Computed values

## Ca2SbAt (space group R-3m)
r2SCAN+rVV10 results
energy above hull: 6 meV/atom
density: 4.83 g/cm³
formation energy with spin-orbit coupling: -1.324 eV/atom

## Sr2MgIn3 (space group Cm)
r2SCAN results
permittivity at 633 nm (ε1): -4.7
permittivity at 633 nm (ε2): 27

## TaRuAs (space group F-43m)
r2SCAN results
remark: without LO-TO splitting
highest zone-center phonon frequency: 244 cm⁻¹

## BaIn4O7(001) (space group C2/c)
r2SCAN results
surface energy: 0.9 J/m²

## CuNiIO6 (space group P42nm)
r2SCAN results
formation energy: -0.6 eV per atom

## Hf2Ge2TiO10 (space group R3m)
r2SCAN results
remark: doubtful
mean electron effective mass: 3.86 electron masses

## CuCdAlS3 (space group Cm)
r2SCAN results
remark: signs depend on the cell's orientation
electrons' part of the Pockels coefficient (r11): -1.40 pm/V
electrons' part of the Pockels coefficient (r33): 1.97 pm/V
electrons' part of the Pockels coefficient (r23): 2.48 pm/V
electrons' part of the Pockels coefficient (r42): 2.35 pm/V
electrons' part of the Pockels coefficient (r31): 0.02 pm/V
electrons' part of the Pockels coefficient (r13): -1.17 pm/V

## In2S (indium(I) sulfide) (space group C2/m)
PBEsol results
mean distance from the S site to its 5 nearest neighbours: 2.736 Å

## BaMgCu2 (space group R-3m)
r2SCAN results
unscreened plasma energy of free electrons: 4.86 eV
least unscreened plasma energy over polarisations: 3.48 eV
lowest plasmon: 8.01 eV
plasmonic quality −ε1/ε2 at 633 nm: 1.2
sunlight absorbed by an opaque piece: 36 %
daylight through a 10 nm film: 52 %

## film of P42/mnm MgF2(100) on Cmc21 Ge2ON2(110)
r2SCAN+rVV10 results
work of separation: 0.82 J/m²
shortest distance across: 1.80 Å
interface dipole: -0.67 eV

## AuGaSe2 (space group R-3m)
MS2 results
remark: doubtful: it includes the strain energy of another functional's geometry
formation energy: -0.2 eV per atom

## KMn2Cl6 (space group C2/m)
r2SCAN+U+rVV10 results
energy above hull: 32 meV/atom
density: 2.52 g/cm³